DFT results

BaCa6Bi2SiO6 (Cmcm, no. 63) by r2SCAN → total magnetic moment 0.00 μB/formula unit
TiBeC (P63/mmc, no. 194) by r2SCAN → total magnetic moment 0.00 μB/formula unit